C10H11ClN2O2S (P-1, #2); r²SCAN + spin-orbit coupling; band gap E_g including spin-orbit coupling (r2SCAN): 3.16 eV
Ca2NbO6Tl (P21/c, #14); DFT (PBEsol); average volume per atom: 12.8 Å3/atom